Simulation summary

[r2SCAN] La6Ag5Sb (space group Immm): La 5d PDOS per atom integrated over occupied states = 2.3, occupied La 5d band center relative to the Fermi level = -1.74 eV, La 4f PDOS per atom integrated over occupied states = 0.1, occupied La 4f band center relative to the Fermi level = -1.60 eV, Ag 4d PDOS per atom integrated over occupied states = 9.7, occupied Ag 4d band center relative to the Fermi level = -5.01 eV